V6W5Al (space group Cmmm) by r2SCAN meta-GGA => reflectivity at 450 nm 53 %, reflectivity at 550 nm 56 %, reflectivity at 633 nm 59 %, reflectivity at 650 nm 60 %
Sc4NSe3 (space group Cmmm) by r2SCAN meta-GGA => reflectivity at 450 nm 24 %, reflectivity at 550 nm 28 %, reflectivity at 633 nm 31 %, reflectivity at 650 nm 33 %